DFT-r2SCAN predicts that TiTc in Pm-3m has a states at the Fermi level of 0.79 per eV per atom.
r2SCAN+rVV10 gives HgH2F3 in P21/m a states at the Fermi level of 0.034 per eV per atom.
DFT-r2SCAN gives rhombohedral LaNi2Cu in #160 a states at the Fermi level of 0.70 per eV per atom.
r2SCAN+rVV10 gives monoclinic Ba2LaIn2Sb4 in #12 a states at the Fermi level of 0.38 per eV per atom.